DFT results

1. monoclinic zirconia, nitrogen at the oxygen position: HSE06 (remark: shallow levels aren't counted) q<sub>max</sub> (most positive stable charge) 5 e, lowest stable charge state -1 e
2. orthorhombic disilicon dinitride oxide in #36, hydrogen at an interstitial site: HSE06 (remark: shallow levels aren't counted) q<sub>max</sub> (most positive stable charge) 1 e, lowest stable charge state -1 e
3. 4H-silicon carbide in #186, complex of the carbon self-interstitial and arsenic at the silicon position: HSE06 (remark: shallow levels aren't counted) q<sub>max</sub> (most positive stable charge) 3 e, lowest stable charge state -1 e